Simulation summary

Within r2SCAN with HSE06 band edges, a Cu-on-Zn antisite defect in kesterite Cu2ZnSnS4 (in the growth that favours it most) is found to have a formation energy for E_F in the middle of the band gap of 0.19 eV.

Within r2SCAN with HSE06 band edges, F on O's site in V2O3(SeO4)2 (C2/c) (site 8f at 0.15 0.12 0.91, in equilibrium with the phases into which the crystal would decompose) (remark: further charges may be stable) is found to have a formation energy for E_F in the middle of the band gap of 0.01 eV.

N replacing O in Sr3ZnPtO6 (R-3c) (in the growth that favours it most) was studied in r2SCAN with HSE06 band edges, where its formation energy for E_F in the middle of the band gap equals 3.22 eV.

Within r2SCAN+rVV10 with HSE06 band edges, O on Sb's site in hexagonal Rb3Sb (P63/mmc) (in the growth that favours it most) is found to have a formation energy for E_F in the middle of the band gap of 0.77 eV.

O vacancy in C10H6N2O4 (P-1) (site 2i at 0.29 0.43 0.92, in equilibrium with the phases into which the crystal would decompose) was studied in r2SCAN+rVV10 with HSE06 band edges (remark: Its formation energy is below zero at every Fermi level, so either the crystal takes up this defect in bulk, or a competing phase that would limit it isn't listed), where its formation energy for E_F in the middle of the band gap equals -0.45 eV.

A Ca self-interstitial in CaP4O11 (Cmce) (in the growth that favours it most) was studied in r2SCAN with HSE06 band edges (remark: further charges may be stable), where its formation energy for E_F in the middle of the band gap equals 2.63 eV.

A La-on-Ag antisite defect in LaAgOTe (P4/nmm) (in the growth that favours it most) was studied in r2SCAN with HSE06 band edges, where its formation energy for E_F in the middle of the band gap equals 3.80 eV.

Cl replacing O in delta-BiB3O6 (site 4a at 0.21 0.31 0.54, in the growth that favours it most) was studied in r2SCAN with HSE06 band edges (remark: further charges may be stable), where its formation energy for E_F in the middle of the band gap equals 2.53 eV.